DFT results

Crystal; Symmetry; System; Method; Remark; Result
Ag1 Bi2 F1 O3; P21/m; -; r²SCAN+rVV10; -; "nearest-neighbour Ag–O distance 2.13 Å; nearest-neighbour Bi–O distance 2.13 Å; nearest-neighbour Bi–F distance 2.45 Å"
Ni2 Pt1 Ta1; Cmcm; -; r²SCAN; -; "Ta-site Vzz -12.3 ×10²¹ V/m²; η of the EFG at Ta 0.26; absolute value of the nuclear quadrupole coupling constant of tantalum 945 MHz; frequency of the uppermost Ta NQR line 201 MHz; Ni-site Vzz -3.76 ×10²¹ V/m²; η of the EFG at Ni 0.74"
Rh1 Sc6 Zn2; Immm; -; r²SCAN; -; "interband part of Im ε(ω) at a photon energy of 0.5 eV 50; interband part of Im ε(ω) at a photon energy of 0.75 eV 39; interband part of Im ε(ω) at a photon energy of 1 eV 35; interband part of Im ε(ω) at a photon energy of 1.25 eV 34; interband part of Im ε(ω) at a photon energy of 1.5 eV 28; interband part of Im ε(ω) at a photon energy of 2 eV 21"
Ge6 V6 Y1; P6/mmm; -; r²SCAN; -; room-temperature resistivity 35.0 μΩ-cm
Hg5 Se4 Te1; R3m; +2.4% uniaxial deformation along [0001]; r²SCAN; -; min. optical phonon freq. at Γ (imag. as negative) 15.89 cm-1
As4 Be1 Mg1 Sn2; I-4; aluminum-for-tin substitution, 2d site at (0, 0.5, 0.75), at the chemical potential limit giving the lowest defect formation energy; r²SCAN+rVV10 with HSE06 band edges; -; E_form (EF at midgap) 0.36 eV
Co5 Ir3; C2/c; -; PBEsol+DMFT at 600 K with a fixed double counting, paramagnetic; -; "energy gap from paramagnetic DMFT 0.0 eV; mass enhancement m*/m from DFT+DMFT 1.78; Sommerfeld coefficient γ per formula unit from DMFT 72.0 mJ/(mol K²); largest single-axis instantaneous local moment from dynamical mean-field theory 1.62 μB; DMFT long-time local moment along one axis in the paramagnetic state, maximum over sites 0.69 μB"
Hf2 O8 Ti1 Zr1; Imm2; -; PBEsol; -; K0 222 GPa
defect chalcopyrite CdGa2S4; I-4; electrons; HSE06 with spin–orbit coupling; -; "Seebeck coefficient (1e+18 cm⁻³ doping, 600 K) -400 μV/K; Seebeck coefficient (1e+19 cm⁻³ doping, 600 K) -210 μV/K; Seebeck coefficient (1e+20 cm⁻³ doping, 600 K) -70 μV/K"
wurtzstannite Cu2ZnGeS4; -; temperature: 300; Boltzmann equation in the hybrid HSE06; -; "HSE06-BTE ⟨κl⟩ at 300 K 7.44 W/m-K; phonon thermal conductivity κph in the direction where it is lowest, from the Boltzmann equation with HSE06 at 300 K 6.48 W/m-K; anisotropy factor κ_lat(max)/κ_lat(min) at T = 300 K from the BTE with the HSE06 hybrid functional 1.25; mean relative phonon linewidth at 300 K (BTE, HSE06) 3.00 %; κC/(κP + κC) at 300 K (phonon BTE, HSE06) 2.00 %"
Nb4 Ta1 Ti1; C2/m; -; r²SCAN; -; "unscreened intraband plasma energy 6.41 eV; unscreened plasma energy (minimum over polarisation directions) 5.35 eV; lowest plasmon energy 10.09 eV; localised surface plasmon Q factor (−ε1/ε2) for 633 nm light 0.33; solar-weighted absorptance of an optically thick sample 31 %; light transmittance τv of a 10 nm layer 27 %"
Ge4 Mo1 Ti6 W1; C2/m; -; HSE06; -; electronic DOS in a window of about ±0.4 eV centered on the Fermi energy 0.556 states/eV per atom
BaCaAg2; P4/mmm; -; r²SCAN; -; "number of electrons in occupied 5p states per Ba atom 6.0; barium 5p band centre (filled states only, Fermi level at zero) -14.44 eV; number of electrons in occupied 4d states per Ag atom 9.9; silver 4d band centre (filled states only, Fermi level at zero) -5.00 eV"
SrYScTe4; P2/m; -; r²SCAN with spin–orbit coupling; The undoped crystal's own electrons and holes change the coefficient by 10 μV/K or more up to 10¹⁸ per cm³ at 600 K and up to 10¹⁹ at 900 K, and the second set's often at heavier doping and lower temperature too. Those values hang on the gap, and on giving electrons and holes the same relaxation time. r2SCAN usually makes a gap too narrow. HSE06 gives these bands a gap of 0.73 eV; "intrinsic σ/τ along the most conductive axis at 300 K 0.0011 ×10¹⁸ per Ω m s; intrinsic σ/τ along the most conductive axis at 600 K 0.13 ×10¹⁸ per Ω m s; intrinsic σ/τ along the most conductive axis at 900 K 0.84 ×10¹⁸ per Ω m s; second-highest principal conductivity over scattering time at 300 K without doping 0.00090 ×10¹⁸ per Ω m s; second-highest principal conductivity over scattering time at 600 K without doping 0.10 ×10¹⁸ per Ω m s; second-highest principal conductivity over scattering time at 900 K without doping 0.66 ×10¹⁸ per Ω m s"
ZnBi2; P-3m1; +3.6% shear strain between [1-100] and [0001]; OFR2; doubtful: the cells may differ in a second way, such as a distortion that only some of them made, so their differences needn't come from the stated change; electronic DOS in a window of about ±0.2 eV centered on the Fermi energy 0.397 states/eV per atom
Fe5Ga3Sn2; Cmcm; -; r²SCAN; -; "Drude plasma energy ħΩ_p 4.03 eV; vF,rms 4.31 ×10⁵ m/s; interconnect figure of merit ρλ 17.1 ×10⁻¹⁶ Ω m²; smallest intraband plasma frequency 3.39 eV; maximum plasma frequency 4.94 eV; product of resistivity and electron mean free path along the most favourable axis 12.1 ×10⁻¹⁶ Ω m²"
Cu3 F12 Ru1 Tl2; C2/m; -; r²SCAN+U; -; "Tl-site Vzz 3.39 ×10²¹ V/m²; η of the EFG at Tl 0.29; Ru-site Vzz 21.3 ×10²¹ V/m²; η of the EFG at Ru 0.94; absolute value of the nuclear quadrupole coupling constant of ruthenium 237 MHz; frequency of the uppermost Ru NQR line 63.2 MHz"
O8 Te3 Zr1; Ia-3; -; HSE06; -; theoretical Eg (direct) 5.17 eV
B1 O3 Y1; Cmcm; -; r²SCAN; -; theoretical energy band gap 4.84 eV
Ni1 Pt2 Rb2 Se4; Fmmm; -; r²SCAN+rVV10 shifted to the HSE06 gap; -; "refractive index na at 589 nm 2.93; real part of the refractive index for E ∥ b at 589 nm 2.92; refractive index nc at 589 nm 2.80"
Cu2 La2 O2 S1 Se1; P4mm; -; r²SCAN; -; "mh* (ab plane) 0.72 m₀; hole effective mass along c 4.0 m₀"
As2 Ba2 Ge1; P21/c; valence-band holes; HSE06 with spin–orbit coupling; -; peak thermoelectric power factor per relaxation time at 300 K for a thermopower magnitude of 100 μV/K or more 4.6 ×10¹⁰ W/(m K² s)
Y2GeS5; P21/c; -; r²SCAN; -; "band-gap shift per unit pressure -16.1 meV/GPa; theoretical band gap volume deformation potential 1.06 eV; theoretical derivative of the smallest direct gap with respect to ln V 0.16 eV; B 65.5 GPa"
O3 Pd1 Sr1; C2/m; +2% (010) biaxial strain; LDA; -; volume 13.2 Å^3/atom
Au2 La2 Zn1; P4/mbm; -; r²SCAN; -; "La 5d contribution to N(EF) in states per eV per La atom 1.21; La 4f contribution to N(EF) in states per eV per La atom 0.16; Au 5d contribution to N(EF) in states per eV per Au atom 0.050; Zn 3d contribution to N(EF) in states per eV per Zn atom 0.006"
C6H6AgBF4N4; Pc; electron transport; HSE06 with spin–orbit coupling; -; "Seebeck coefficient (1e+18 cm⁻³ doping, 900 K) -758 μV/K; Seebeck coefficient (1e+19 cm⁻³ doping, 900 K) -560 μV/K; Seebeck coefficient (1e+20 cm⁻³ doping, 900 K) -361 μV/K; Seebeck coefficient (1e+21 cm⁻³ doping, 900 K) -159 μV/K"
Cd2 K2 Sn1 Te4; C2/m; -; r²SCAN+SOC; -; E_form -0.74 eV/atom
Au1 In2 La3 Mg1 Pt2; Amm2; -; r²SCAN; -; "R at λ = 450 nm 47 %; R at λ = 550 nm 55 %; R at λ = 633 nm 55 %; R at λ = 650 nm 58 %"
F1 H1 Mg1; Pmn21; -; B1WC; -; "lowest photon energy hν with α ≥ 10 μm⁻¹ 6.745 eV; optical reflectance for 589 nm light 4.814 %; 589 nm refractive index 1.562; 589 nm extinction coefficient 0.000; 193 nm refractive index 1.989; 193 nm extinction coefficient 0.011"
H4 Na2 Pd1; I4/mmm; -; HSE06; -; theoretical minimum vertical band gap 3.474 eV
Pt2NiAl3; Ibam; -; PBEsol; -; volume 16.3 Å^3/atom
I-42d SiO2(101) deposited on F-43m GaN(110); -; -; r²SCAN+rVV10; -; shortest nearest-neighbour distance across the interface 1.75 Å